Calculations on a (11-20)-oriented surface of beta-tellurium(VI) oxide with r2SCAN meta-GGA yield a surface energy of 1.40 J/m².
Calculations on SrCu4Al2 (I4/mcm) with r2SCAN meta-GGA yield a resistivity times mean free path along worst axis of 16.8 ×10⁻¹⁶ Ω m².
With r2SCAN meta-GGA, we obtain for a (110)-oriented surface of L12 Mn3Rh (MnRh-terminated, with 2 Mn beneath) a work function of 4.08 eV.
Calculations on Ba4RhSbO8 (Cmmm) (at 600 K) with r2SCAN meta-GGA yield a median free path (heat carriers) of 15 nm, a median speed (heat carriers) of 2.6 km/s and a median lifetime (heat carriers) of 5.2 ps.